Computed values

Formula  Space group  Case  Theory  Remark  Result
AuAsO2  P21/m  -  OFR2  -  mean electron effective mass 0.53 electron masses
Hf5Se4  I4/m  -  PBEsol  -  density of states within about 0.2 eV of the Fermi level 0.454 states/eV per atom
TaNi5  F-43m  -  r2SCAN  -  states at Fermi level with spin-orbit coupling 0.69 per eV per atom; cohesive energy with spin-orbit coupling 5.26 eV/atom
rhombohedral Ti8C5 (01-12)/tetragonal CdSnAs2 (100)  -  -  r2SCAN+rVV10 with HSE06 band edges  this method failed a lab check: a barrier's change between two metals on one substrate  electron barrier -0.41 eV; hole barrier 0.60 eV
Tl2FeCl3F  Immm  -  HSE06  -  calculated band gap 2.8 eV
Al5O8  P63mc  -  HSE06  -  calculated gap of one spin 7.56 eV
CaHgSn2P2  P-3m1  -  r2SCAN+rVV10  -  density 6.03 g/cm³; cohesive energy 3.30 eV/atom; states at Fermi level 0.30 per eV per atom
ordered CaIn0.25Ga0.75  Pmm2  -  r2SCAN  -  states at the Fermi level per eV per atom of its element (Ca 3d) 0.30; states at the Fermi level per eV per atom of its element (In 5s) 0.020; states at the Fermi level per eV per atom of its element (In 5p) 0.41; states at the Fermi level per eV per atom of its element (Ga 4s) 0.021; states at the Fermi level per eV per atom of its element (Ga 4p) 0.49
Na3Pt4Ge4  I-43m  -  r2SCAN  -  reflectance (450 nm) 47 %; reflectance (550 nm) 45 %; reflectance (633 nm) 42 %; reflectance (650 nm) 42 %
ZrNi12In3  P4/mmm  -  r2SCAN  -  field gradient Vzz (Zr) 1.38 ×10²¹ V/m²; field gradient's asymmetry (Zr) 0.00; quadrupole coupling size (Zr) 5.88 MHz; highest NQR line (Zr) 1.76 MHz
TiSi4C5  I-4  (001) in-plane biaxial strain of +3.6%  r2SCAN  -  static dielectric constant 13
amorphous W64Mo36  -  -  r2SCAN  a learned potential made the glass; some cells are partly ordered; this method failed its lab check  total thermal conductivity at 300 K 6.71 W/(m K); electronic thermal conductivity at 300 K 6.09 W/(m K); vibrational thermal conductivity at 300 K 0.61 W/(m K)
CaBiO3  C2/c  -  HSE06  -  calculated band gap 1.9 eV
Tl3Mn2Cl2F5  I4/mmm  -  r2SCAN+U+rVV10  -  energy above hull 17 meV/atom; density 6.64 g/cm³; formation energy with spin-orbit coupling -2.130 eV/atom
C12H12N2O5SZn  P-1  -  r2SCAN+rVV10  -  formation energy -0.4 eV per atom
BaSr8In2  C2/m  -  r2SCAN  -  bulk modulus 14 GPa
MnCrVSe4  Cm  temperature: 300 K  r2SCAN  metallic, and in good metals electrons carry most of the heat; the lattice part leaves out scattering by electrons, so may be too high  lattice thermal conductivity 3.2 W/(m K); isotopically pure lattice thermal conductivity 3.3 W/(m K); lattice thermal conductivity in 100 nm grains 2.4 W/(m K); lattice thermal diffusivity 1.7 mm²/s; isochoric heat capacity 1.94 MJ/(m³ K); heat capacity weighted anharmonic linewidth percent of frequency 1.7
BaCaTi2N4  P4mm  -  r2SCAN  -  electron mass (in the ab plane) 0.22 m_e
LaMg2In  P4/mmm  -  r2SCAN  -  absorption of a small sphere in water (400 to 700 nm) 24 μm²/μm³; absorption of a small sphere in water (700 to 1350 nm) 5.4 μm²/μm³
TaRuAs  F-43m  -  r2SCAN  -  calculated least direct gap 1.35 eV; calculated band gap with spin-orbit coupling 0.86 eV
CeSiBO5  P31  -  HSE06  -  calculated band gap 4.7 eV
cubic NbC (100)/cubic ZnSe2 (100)  -  -  r2SCAN+rVV10  this method failed a lab check: work of separation  work of separation 0.83 J/m²
BaSrPdO3  Imm2  -  r2SCAN  -  elastic constant (C44) 55.6 GPa; elastic constant (C55) 36.1 GPa; elastic constant (C66) 41.2 GPa
Cd2SnSiN4  Pmn21  -  HSE06  -  net magnetic moment 0.0 μB per atom